Calculations on rhombohedral Cr3N2 [R-3m] (-2.4% axial strain along [1-100] at fixed cross-section) with PBEsol+DMFT yield a Sommerfeld parameter γ of 12.245 mJ/(mol K²).
Calculations on BaNiPF [P4/nmm] (+1.6% biaxial strain in the (001) plane) with PBEsol+DMFT yield a Sommerfeld parameter γ of 3.508 mJ/(mol K²).
With PBEsol+DMFT, we obtain for trigonal Co2Ga3 [P-3m1] a Sommerfeld parameter γ of 16.180 mJ/(mol K²).
Calculations on tetragonal LaNiZnGa2 [I-4m2] with PBEsol+DMFT yield a Sommerfeld parameter γ of 9.610 mJ/(mol K²).